Task: estimate the HSE result for the (100) surface of LiBaGaP2 in C2/m (21.6 Å film).
Answer: average nearest-neighbor distance 2.549 Å, separation of the film's two opposite outermost atomic planes 20.22 Å and minimum distance between any two atoms 2.263 Å

Task: estimate the r²SCAN result for Pd<sub>2</sub>Zn<sub>2</sub>In in #127.
Answer: L* 80, a* value 2, b* 5 and chroma (C*<sub>ab</sub>) 6

Task: estimate the r²SCAN result for Heusler Cu<sub>2</sub>MnSn.
Answer: C<sub>abs</sub>/V of a small sphere in water (400–700 nm) 14 μm²/μm³ and C<sub>abs</sub>/V of a small sphere in water (700–1350 nm) 7.1 μm²/μm³

Q: What does r²SCAN give for Mg2PdSi in R3m?
A: The resistivity–mean free path product along the worst axis is 24.2 ×10⁻¹⁶ Ω m².

Q: What does r²SCAN+rVV10 shifted to the HSE06 gap give for C16H14N4O5 in P-1?
A: The index of refraction at 589 nm for light polarized 31° from the c-axis is 1.77, the 589 nm refractive index along an indicatrix axis inclined at 20° to a is 1.85 and the RI at 589 nm (vibration direction 40° from b) is 2.07.

Task: estimate the r²SCAN result for Mg<sub>2</sub>ScNbN<sub>4</sub> in #10.
Answer: unsigned quadrupole coupling constant (QCC) of Nb 59.5 MHz and position of the highest-frequency peak in the niobium NQR spectrum 9.92 MHz

Task: estimate the r²SCAN+U+rVV10 result for a wolframite NiWO<sub>4</sub>(110) slab.
Answer: surface energy γ 1.24 J/m²

Q: What does GGA-PBEsol give for Sr3AsBi in Pmmn?
A: The harmonic mean of the directional hole effective masses is 0.704 m0, the modulus of rigidity (Hill average) is 20.22 GPa, the VRH-averaged elastic modulus E is 50.54 GPa, the isotropic Poisson ratio (VRH) is 0.249 and the longitudinal sound speed in the polycrystalline material is 3.426 km s⁻¹.

Task: estimate the r²SCAN + spin-orbit coupling result for C<sub>8</sub>H<sub>20</sub>AlNO in #2.
Answer: valence-band spin splitting Δ<sub>v</sub> 0.00 meV, valence-band spin-splitting constant 0.00 eV Å, spin splitting of the conduction band 0.00 meV and conduction-band spin-splitting coefficient α 0.00 eV Å

Task: estimate the PET-OMAD-S (machine-learned potential) result for a Mg<sub>3</sub>Pd<sub>3</sub>Ga<sub>2</sub>(001) slab in #63 (13.1 Å thick).
Answer: surface energy γ 1.10 J/m²

Task: estimate the rev-vdW-DF2 result for Pd<sub>3</sub>Sn<sub>7</sub> in #229 (remark: doubtful: it includes the strain energy of another functional's geometry).
Answer: E<sub>form</sub> -0.27 eV/atom

Task: estimate the r²SCAN result for TiRhPtZn in #119.
Answer: electric field gradient V<sub>zz</sub> at Ti -0.85 ×10²¹ V/m², quadrupole asymmetry parameter for titanium 0.00, unsigned quadrupole coupling constant (QCC) of Ti 5.09 MHz, position of the highest-frequency peak in the titanium NQR spectrum 1.09 MHz, electric field gradient V<sub>zz</sub> at Rh 3.71 ×10²¹ V/m² and quadrupole asymmetry parameter for rhodium 0.00

Task: estimate the r²SCAN result for Mg2Rh5SnP2 in P4/mbm.
Answer: average interband contribution to Im(ε) in the 800–2500 nm range 31

Q: What does r²SCAN give for CuAl2Cr3Se8 in R3m (at 600 K)?
A: The phonon frequency at 50% of cumulative κ<sub>lat</sub> (grain size 100 nm) is 57 cm-1 and the phonon frequency at 90% of cumulative κ<sub>lat</sub> (grain size 100 nm) is 121 cm-1.

Q: What does r²SCAN+rVV10 give for Ca3P2 in C2/m (at 300 K)?
A: The lattice thermal conductivity is 2.8 W/m·K, the isotope-pure lattice thermal conductivity (LTC) is 2.8 W/m·K, the phonon thermal conductivity for a grain size of 100 nm is 2.0 W/m·K, the phononic thermal diffusivity is 2.0 mm²/s, the volumetric heat capacity at constant volume is 1.42 MJ/(m³ K) and the anharmonic phonon linewidth as a percentage of phonon frequency (weighted by heat capacity) is 2.7.

Task: estimate the r²SCAN+U result for K5Ce2(SO4)6·H2O in Cc.
Answer: atomic volume 14.0 Å^3/atom

Measurements on ZrO2 (P21/c) find a bulk modulus of 210 GPa (ZrO2 type, 7-coordinated).
Q: What does r²SCAN give for m-ZrO<sub>2</sub>?
A: The bulk modulus is 189 GPa.

Task: estimate the r²SCAN+U result for MnVSiO4 in Pnma.
Answer: highest magnetic moment on any atom 4.23 Bohr magnetons, magnetisation μ<sub>0M</sub> 0.00 T and energy change from FM to the most stable non-FM ordering -57.1 meV per magnetic atom

Task: estimate the HSE06 + spin-orbit coupling result for ordered In<sub>0.5</sub>Al<sub>0.5</sub>O in #166.
Answer: undoped electrical conductivity over relaxation time along the a axis at 300 K 0.014 ×10¹⁸ per Ω m s, undoped electrical conductivity over relaxation time along the a axis at 600 K 1.1 ×10¹⁸ per Ω m s, undoped electrical conductivity over relaxation time along the a axis at 900 K 5.9 ×10¹⁸ per Ω m s, intrinsic c-axis conductivity normalised by the relaxation time τ at 300 K 0.00028 ×10¹⁸ per Ω m s, intrinsic c-axis conductivity normalised by the relaxation time τ at 600 K 0.030 ×10¹⁸ per Ω m s and intrinsic c-axis conductivity normalised by the relaxation time τ at 900 K 0.16 ×10¹⁸ per Ω m s

Task: estimate the HSE result for NbMnPtAl in F-43m.
Answer: magnetization M 0.77 μB/atom

Q: What does r²SCAN+rVV10 give for C<sub>15</sub>H<sub>13</sub>ClO<sub>5</sub> in #2?
A: The electron occupation of the 2p subshell per carbon atom is 2.6, the carbon 2p band centre (filled states only, valence band top at zero) is -5.35 eV, the electron occupation of the 1s subshell per hydrogen atom is 0.7, the hydrogen 1s band centre (filled states only, valence band top at zero) is -5.56 eV, the electron occupation of the 2p subshell per oxygen atom is 4.3 and the oxygen 2p band centre (filled states only, valence band top at zero) is -4.69 eV.

Task: estimate the r²SCAN result for Ta3Ge in I-4.
Answer: E<sub>form</sub> -0.31 eV/atom

Q: What does r²SCAN give for Y2CoCuC in P4/mmm?
A: The optical reflectivity R at 450 nm is 47 %, the optical reflectivity R at 550 nm is 44 %, the optical reflectivity R at 633 nm is 44 % and the optical reflectivity R at 650 nm is 44 %.

Task: estimate the r²SCAN result for Fe<sub>5</sub>Co<sub>3</sub> in #229.
Answer: Fe 3d PDOS at E<sub>F</sub> (states/eV/Fe atom) 0.18 and Co 3d PDOS at E<sub>F</sub> (states/eV/Co atom) 0.15